hexagonal Mo1 N2 Zr1 (space group P6̄) was studied in PBEsol, where its volume of the unit cell (Z = 3) equals 138.0 Å³.

Within rev-vdW-DF2, Li2AuSn (space group F-43m) is found to have a volume of the unit cell of 281.1 Å³, a number of formula units Z of 4 and a volume per atom of 17.57 Å³.

orthorhombic Mn3 O6 Y1 (space group Pmc2₁) was studied in r2SCAN, where its volume of the unit cell (20 atoms) equals 206.8 Å³.

orthorhombic Ba3 N4 Sc2 (space group Pnna) was studied in r2SCAN, where its volume of the unit cell (Z = 4) equals 738.0 Å³.

Within r2SCAN, rutile RhO₂ is found to have a volume of the unit cell of 62.40 Å³ and a number of formula units Z of 2.

rhombohedral As2 Cu3 Na3 (space group R3̄m) was studied in r2SCAN+rVV10, where its volume of the unit cell (hexagonal axes) equals 455.3 Å³ and its number of formula units Z equals 3.

Within PET-OMat-S (machine-learned potential), Nb3AlC2 (space group P63/mmc) is found to have a volume of the unit cell of 164.5 Å³ and a number of formula units Z of 2.

Within PBEsol, tetragonal K1 P1 Sr1 (space group P4/nmm) is found to have a volume of the unit cell of 209.7 Å³ and a number of formula units Z of 2.

Within r2SCAN+U, Cs2CuFeF6 (space group I4/mmm) is found to have a volume of the unit cell (20 atoms) of 342.4 Å³ and a volume per atom of 17.12 Å³.

monoclinic Cr1 Pt2 Ru3 (space group Pm) was studied in PET-OMat-S (machine-learned potential), where its volume of the unit cell equals 83.85 Å³ and its number of formula units Z equals 1.

Within HSE06, tetragonal Ni2 Sc2 Sn1 Te1 (space group P4̄m2) is found to have a volume of the unit cell of 112.5 Å³ and a number of formula units Z of 1.

Within PBEsol, rhombohedral Pb5 S1 Te4 (space group R3̄m) is found to have a volume of the unit cell (hexagonal axes) of 951.3 Å³ and a number of formula units Z of 3.

rhombohedral Ca7 Cl12 Se1 (space group R3̄) was studied in r2SCAN+rVV10, where its volume of the unit cell (hexagonal axes, 60 atoms) equals 1740 Å³ and its volume per atom equals 29.00 Å³.

tetragonal Al2 Bi1 S4 (space group P4/nnc) was studied in r2SCAN+rVV10, where its volume of the unit cell equals 669.2 Å³, its number of formula units Z equals 4 and its volume per atom equals 23.90 Å³.

Within r2SCAN+U, NiSi2O5 (space group C2/c) is found to have a volume of the unit cell of 338.2 Å³, a number of formula units Z of 4 and a volume per atom of 10.57 Å³.

Within HSE06, hexagonal Al2 K1 Mg1 P3 (space group P6₃mc) is found to have a volume of the unit cell (14 atoms) of 315.3 Å³ and a volume per atom of 22.52 Å³.